First-principles data

With DFT (r2SCAN), we obtain for La2Pt4SnSb3 (space group P-4m2) an imaginary part of the dielectric constant due to interband transitions at 3 eV of 12 and an imaginary part of the dielectric constant due to interband transitions at 5 eV of 7.9.

With r²SCAN+rVV10, we obtain for RbYbS2 (space group R-3m) an imaginary part of the dielectric constant due to interband transitions at 3 eV of 1.7 and an imaginary part of the dielectric constant due to interband transitions at 5 eV of 3.6.

With DFT (r2SCAN), we obtain for SrNiZn2Ga (space group Imm2) an imaginary part of the dielectric constant due to interband transitions at 0.5 eV of 52, an imaginary part of the dielectric constant due to interband transitions at 0.75 eV of 44, an imaginary part of the dielectric constant due to interband transitions at 1 eV of 29, an imaginary part of the dielectric constant due to interband transitions at 1.25 eV of 23, an imaginary part of the dielectric constant due to interband transitions at 1.5 eV of 16 and an imaginary part of the dielectric constant due to interband transitions at 2 eV of 15.

Calculations on Ti5Ta2Rh (space group Fmm2) with DFT (r2SCAN) yield an imaginary part of the dielectric constant due to interband transitions at 3 eV of 16 and an imaginary part of the dielectric constant due to interband transitions at 5 eV of 9.9.

Calculations on ScMgIrPt (space group P4mm) with DFT (r2SCAN) yield an imaginary part of the dielectric constant due to interband transitions at 3 eV of 8.2 and an imaginary part of the dielectric constant due to interband transitions at 5 eV of 10.

With DFT (r2SCAN), we obtain for Ag2Au8Sn (space group C2/m) an imaginary part of the dielectric constant due to interband transitions at 3 eV of 7.4 and an imaginary part of the dielectric constant due to interband transitions at 5 eV of 4.5.

With DFT (r2SCAN), we obtain for Sr2Cu5Si3 (space group Ibam) an imaginary part of the dielectric constant due to interband transitions at 3 eV of 7.3 and an imaginary part of the dielectric constant due to interband transitions at 5 eV of 6.9.

Calculations on Sc2Au4Al3 (space group Cmce) with DFT (r2SCAN) yield an imaginary part of the dielectric constant due to interband transitions at 3 eV of 13 and an imaginary part of the dielectric constant due to interband transitions at 5 eV of 7.9.

Calculations on CuAu4Zn4 (space group I4/mmm) with DFT (r2SCAN) yield an imaginary part of the dielectric constant due to interband transitions at 0.5 eV of 83, an imaginary part of the dielectric constant due to interband transitions at 0.75 eV of 41, an imaginary part of the dielectric constant due to interband transitions at 1 eV of 18, an imaginary part of the dielectric constant due to interband transitions at 1.25 eV of 10, an imaginary part of the dielectric constant due to interband transitions at 1.5 eV of 9.1 and an imaginary part of the dielectric constant due to interband transitions at 2 eV of 10.

With DFT (r2SCAN), we obtain for ScAgGa2 (space group Cmcm) an imaginary part of the dielectric constant due to interband transitions at 3 eV of 15 and an imaginary part of the dielectric constant due to interband transitions at 5 eV of 7.9.

Calculations on Nb4GaSiC2 (space group P-6m2) with DFT (r2SCAN) yield an imaginary part of the dielectric constant due to interband transitions at 3 eV of 18 and an imaginary part of the dielectric constant due to interband transitions at 5 eV of 12.

Calculations on BaPd2Ge2 (space group Cmcm) with DFT (r2SCAN) yield an imaginary part of the dielectric constant due to interband transitions at 0.5 eV of 20, an imaginary part of the dielectric constant due to interband transitions at 0.75 eV of 17, an imaginary part of the dielectric constant due to interband transitions at 1 eV of 18, an imaginary part of the dielectric constant due to interband transitions at 1.25 eV of 18, an imaginary part of the dielectric constant due to interband transitions at 1.5 eV of 22 and an imaginary part of the dielectric constant due to interband transitions at 2 eV of 14.

With DFT (r2SCAN), we obtain for AgNi4Se8 (space group F-43m) an imaginary part of the dielectric constant due to interband transitions at 0.5 eV of 14, an imaginary part of the dielectric constant due to interband transitions at 0.75 eV of 32, an imaginary part of the dielectric constant due to interband transitions at 1 eV of 30, an imaginary part of the dielectric constant due to interband transitions at 1.25 eV of 33, an imaginary part of the dielectric constant due to interband transitions at 1.5 eV of 21 and an imaginary part of the dielectric constant due to interband transitions at 2 eV of 13.

Calculations on AgAu5Sb6 (space group C2/m) with DFT (r2SCAN) yield an imaginary part of the dielectric constant due to interband transitions at 3 eV of 8.7 and an imaginary part of the dielectric constant due to interband transitions at 5 eV of 3.3.

With DFT (r2SCAN), we obtain for Ni4Zn (space group I4/m) an imaginary part of the dielectric constant due to interband transitions at 3 eV of 9.5 and an imaginary part of the dielectric constant due to interband transitions at 5 eV of 7.3.

With DFT (r2SCAN), we obtain for UCo4Sn (space group F-43m) an imaginary part of the dielectric constant due to interband transitions at 0.5 eV of 31, an imaginary part of the dielectric constant due to interband transitions at 0.75 eV of 42, an imaginary part of the dielectric constant due to interband transitions at 1 eV of 42, an imaginary part of the dielectric constant due to interband transitions at 1.25 eV of 41, an imaginary part of the dielectric constant due to interband transitions at 1.5 eV of 39 and an imaginary part of the dielectric constant due to interband transitions at 2 eV of 31.

With DFT (r2SCAN), we obtain for La2MgAu4Sn3 (space group P-4m2) an imaginary part of the dielectric constant due to interband transitions at 0.5 eV of 62, an imaginary part of the dielectric constant due to interband transitions at 0.75 eV of 34, an imaginary part of the dielectric constant due to interband transitions at 1 eV of 27, an imaginary part of the dielectric constant due to interband transitions at 1.25 eV of 18, an imaginary part of the dielectric constant due to interband transitions at 1.5 eV of 18 and an imaginary part of the dielectric constant due to interband transitions at 2 eV of 18.

With DFT (r2SCAN), we obtain for Pt6AgAuB2 (space group P6/mmm) an imaginary part of the dielectric constant due to interband transitions at 3 eV of 10 and an imaginary part of the dielectric constant due to interband transitions at 5 eV of 6.5.

Calculations on Hf4AlC3 (space group P6_3/mmc) with DFT (r2SCAN) yield an imaginary part of the dielectric constant due to interband transitions at 3 eV of 13 and an imaginary part of the dielectric constant due to interband transitions at 5 eV of 8.3.

With DFT (r2SCAN), we obtain for BaPdCuGe2 (space group I-4m2) an imaginary part of the dielectric constant due to interband transitions at 3 eV of 7.5 and an imaginary part of the dielectric constant due to interband transitions at 5 eV of 6.9.

Calculations on LiBaRh2As2 (space group P-3m1) with DFT (r2SCAN) yield an imaginary part of the dielectric constant due to interband transitions at 3 eV of 6.3 and an imaginary part of the dielectric constant due to interband transitions at 5 eV of 6.9.

With DFT (r2SCAN), we obtain for LaRh4Zn8 (space group I4/mmm) an imaginary part of the dielectric constant due to interband transitions at 0.5 eV of 88, an imaginary part of the dielectric constant due to interband transitions at 0.75 eV of 65, an imaginary part of the dielectric constant due to interband transitions at 1 eV of 38, an imaginary part of the dielectric constant due to interband transitions at 1.25 eV of 26, an imaginary part of the dielectric constant due to interband transitions at 1.5 eV of 18 and an imaginary part of the dielectric constant due to interband transitions at 2 eV of 12.

With DFT (r2SCAN), we obtain for Ba2Zn3Ga (space group Fmmm) an imaginary part of the dielectric constant due to interband transitions at 3 eV of 7.0 and an imaginary part of the dielectric constant due to interband transitions at 5 eV of 5.3.

Calculations on CsPtUO6 (space group Imma) with DFT (r2SCAN) yield an imaginary part of the dielectric constant due to interband transitions at 0.5 eV of 6.0, an imaginary part of the dielectric constant due to interband transitions at 0.75 eV of 2.2, an imaginary part of the dielectric constant due to interband transitions at 1 eV of 1.4, an imaginary part of the dielectric constant due to interband transitions at 1.25 eV of 2.2, an imaginary part of the dielectric constant due to interband transitions at 1.5 eV of 0.55 and an imaginary part of the dielectric constant due to interband transitions at 2 eV of 0.60.